Calculated properties

PBE+D3(BJ) gives KCl a unit cell volume of 248.4 Å³, a number of atoms in the cell of 8 and a volume per atom of 31.05 Å³.

r2SCAN+rVV10 gives Ti3Te4 (space group C2/m) a unit cell volume (Z = 2) of 344.7 Å³.

r2SCAN+rVV10 predicts that Li3Ge2Cl7 (space group P-1, triclinic) has a unit cell volume of 264.4 Å³ and a number of formula units Z of 1.

PET-MAD-S 1.6 (machine-learned potential) predicts that TaNbN2 (space group P-6) has a unit cell volume of 137.3 Å³ and a number of formula units Z of 3.

PBEsol predicts that LaZn2 (space group P6/mmm) has a unit cell volume of 64.30 Å³ and a number of atoms in the cell of 3.

r²SCAN gives Sr3Si2B6O16 (space group P-1, triclinic) a unit cell volume (Z = 1) of 285.7 Å³.

PBE predicts that Ti2CuLaO6 (space group P4/mmm, tetragonal) has a unit cell volume of 118.1 Å³ and a number of formula units Z of 1.

OFR2 predicts that Sn2PtLaSi (space group I4mm, tetragonal) has a unit cell volume (10 atoms) of 225.5 Å³ and a volume per atom of 22.55 Å³.

PET-OMat-S (machine-learned potential) predicts that zinc-blende GaSb (space group F-43m) has a unit cell volume (8 atoms) of 240.1 Å³ and a volume per atom of 30.01 Å³.

r²SCAN gives PdHfMgLi (space group F-43m, cubic) a unit cell volume (Z = 4) of 270.6 Å³.

PBE predicts that AlGa2NAs2 (space group Imm2, orthorhombic) has a unit cell volume (12 atoms) of 222.8 Å³ and a volume per atom of 18.56 Å³.

CHGNet 0.3.0 (machine-learned potential) gives FeB (space group Pnma, orthorhombic) a unit cell volume (8 atoms) of 63.94 Å³ and a volume per atom of 7.992 Å³.

rev-vdW-DF2 predicts that Ga4ZnCo2Ge (space group P4_2/m, tetragonal) has a unit cell volume of 274.6 Å³ and a number of atoms in the cell of 16.

r²SCAN gives V3CAs (space group Cmcm, orthorhombic) a unit cell volume of 239.6 Å³, a number of formula units Z of 4 and a volume per atom of 11.98 Å³.

PET-OMAD-S (machine-learned potential) predicts that LaPbTe2 (space group P4/mmm) has a unit cell volume of 133.1 Å³ and a number of atoms in the cell of 4.

PBE predicts that NbTaSe5 (space group Pmm2, orthorhombic) (remark: doubtful: it relaxed to a cell whose proportions differ from the given one's by over 8%) has a unit cell volume of 482.1 Å³, a number of formula units Z of 2 and a volume per atom of 34.44 Å³.